## Cr2Pd2AgAu3 (Fmmm)
r2SCAN meta-GGA results
density: 13.04 g/cm^3
⟨d_NN⟩: 2.830 angstrom
a-axis length: 7.935 angstrom
b: 8.074 angstrom
unit cell dimension c: 8.075 angstrom
mean separation ⟨d⟩ between gold and its 12 closest neighbors: 2.838 angstrom

## Ti2RuIr2GeSi (Cc, #9)
r2SCAN meta-GGA results
density: 10.77 g/cm^3
energy of cohesion: 6.39 eV per atom

## Na2InCl5 (Cmcm)
r²SCAN+rVV10 results
density: 2.53 g/cm^3
decomposition energy ΔE_d (compound minus competing phases): 55 meV per atom
energy of cohesion: 3.19 eV per atom

## AlSi2C2N (P3m1)
r2SCAN meta-GGA results
density: 3.23 g/cm^3
decomposition energy ΔE_d (compound minus competing phases): 36 meV per atom
energy of cohesion: 6.20 eV per atom

## Hf3GeC (Cmcm, #63)
r2SCAN meta-GGA results
density: 12.34 g/cm^3
decomposition energy ΔE_d (compound minus competing phases): 6 meV per atom
energy of cohesion: 6.98 eV per atom
electronic density of states at the Fermi level N(E_F): 0.45 per eV per atom

## TlAgHg2Si2O2F12 (P1, #1)
r2SCAN meta-GGA results
density: 7.00 g/cm^3
decomposition energy ΔE_d (compound minus competing phases): 38 meV per atom
energy of cohesion: 3.87 eV per atom

## a-Sb50Se25Te25
r²SCAN+rVV10 results
remark: a learned potential made the glass
density: 5.69 g/cm^3

## MgZnSi2P4 (I-4, #82)
LAK results
density: 2.76 g/cm^3
decomposition energy ΔE_d (compound minus competing phases): 11 meV per atom

## Au2Zn3 (P-3m1)
r²SCAN+rVV10 results
density: 11.59 g/cm^3
decomposition energy ΔE_d (compound minus competing phases): 21 meV per atom
energy of cohesion: 2.72 eV per atom
electronic density of states at the Fermi level N(E_F): 0.29 per eV per atom

## NiPt (C2/m)
r2SCAN meta-GGA results
density: 16 g/cm^3

## Ag2FeSnSe4 (Pmn21, #31)
r2SCAN meta-GGA results
density: 5.57 g/cm^3
decomposition energy ΔE_d (compound minus competing phases): 18 meV per atom
energy of cohesion: 3.29 eV per atom

## Zn2InGaO5 (P63/mmc)
r2SCAN meta-GGA results
density: 6.22 g/cm^3
decomposition energy ΔE_d (compound minus competing phases): 16 meV per atom
energy of cohesion: 4.31 eV per atom

## La2SiO4 (Pm, #6)
r2SCAN meta-GGA results
density: 5.59 g/cm^3
decomposition energy ΔE_d (compound minus competing phases): 117 meV per atom
energy of cohesion: 6.69 eV per atom

## C5H9N2O8Y (C2221, #20)
r²SCAN+rVV10 results
density: 2.04 g/cm^3

## U6Co12Ge4C (Im-3m)
r2SCAN meta-GGA results
density: 12.2 g/cm^3

## Na2Ca6Mn8H3Si15BO45 (P1, #1)
r²SCAN+U results
density: 3.40 g/cm^3
decomposition energy ΔE_d (compound minus competing phases): 24 meV per atom

## K5Sr3Nb4Mo4O24 (C2, #5)
GGA-PBEsol results
density: 5.34 g/cm^3
decomposition energy ΔE_d (compound minus competing phases): -7 meV per atom
electronic density of states at the Fermi level N(E_F): 0.26 per eV per atom

## Ba2PdZn7 (P-4m2, #115)
r2SCAN meta-GGA results
density: 6.43 g/cm^3

## CrTeO6 (P4/mmm)
r2SCAN meta-GGA results
density: 4.580 g/cm^3
⟨d_NN⟩: 1.825 angstrom
a-axis length: 3.685 angstrom
unit cell dimension c: 7.358 angstrom
average nearest-neighbor distance at the 6-coordinate Te site: 1.856 angstrom

## CoGaNbS4 (P2/m, #10)
r²SCAN+rVV10 results
density: 4.84 g/cm^3
decomposition energy ΔE_d (compound minus competing phases): 63 meV per atom
energy of cohesion: 4.77 eV per atom
electronic density of states at the Fermi level N(E_F): 0.10 per eV per atom

## KIn4SnTe6 (P-3m1)
r²SCAN+rVV10 results
density: 6.13 g/cm^3
decomposition energy ΔE_d (compound minus competing phases): 56 meV per atom
energy of cohesion: 3.00 eV per atom
electronic density of states at the Fermi level N(E_F): 0.24 per eV per atom

## Ba3Sn3Bi4 (Pm, #6)
r2SCAN meta-GGA results
density: 6.67 g/cm^3
decomposition energy ΔE_d (compound minus competing phases): 133 meV per atom
energy of cohesion: 3.06 eV per atom
electronic density of states at the Fermi level N(E_F): 0.19 per eV per atom

## Ti6Mn5Ga (Immm, #71)
r2SCAN meta-GGA results
density: 6.00 g/cm^3

## FrCe2CuSe4 (Cmcm, #63)
r²SCAN+rVV10 results
density: 6.17 g/cm^3
ΔE_f with SOC: -1.739 eV per atom

## 1T-PdSe2
r2SCAN meta-GGA results
density: 7.13 g/cm^3
decomposition energy ΔE_d (compound minus competing phases): 17 meV per atom
energy of cohesion: 3.36 eV per atom
electronic density of states at the Fermi level N(E_F): 0.39 per eV per atom
observed: PdSe2 (distorted pyrite-type orthorhombic, Pbca): density = 6.77 g/cm³

## amorphous W80La20 alloy
r2SCAN meta-GGA results
remark: a learned potential made the glass; the alloy has partly unmixed
density: 13.8 g/cm^3

## Sr2Sc2Se5 (C2/c, #15)
r2SCAN meta-GGA results
density: 4.35 g/cm^3
energy of cohesion: 4.76 eV per atom

## K3Ta(O2)4 (I-42m, #121)
r²SCAN+rVV10 results
density: 4.04 g/cm^3
decomposition energy ΔE_d (compound minus competing phases): 129 meV per atom
energy of cohesion: 4.45 eV per atom

## BaSrFe2C6 (Fm-3m, #225)
GGA-PBEsol results
density: 5.766 g/cm^3
⟨d_NN⟩: 2.106 angstrom
a-axis length: 7.779 angstrom
average nearest-neighbor distance at the 2-coordinate C site: 1.945 angstrom

## Mg2Cu3Ge (P63/mmc, #194)
r2SCAN meta-GGA results
density: 5.96 g/cm^3
decomposition energy ΔE_d (compound minus competing phases): -36 meV per atom
energy of cohesion: 3.38 eV per atom
electronic density of states at the Fermi level N(E_F): 0.21 per eV per atom

## Na2ThOs4Si4 (I4/mmm, #139)
r2SCAN meta-GGA results
density: 9.39 g/cm^3
decomposition energy ΔE_d (compound minus competing phases): 13 meV per atom
energy of cohesion: 5.88 eV per atom
electronic density of states at the Fermi level N(E_F): 0.15 per eV per atom

## RaBa (Cmcm)
r2SCAN meta-GGA results
density: 4.29 g/cm^3
energy of cohesion: 1.70 eV per atom
electronic density of states at the Fermi level N(E_F): 1.539 per eV per atom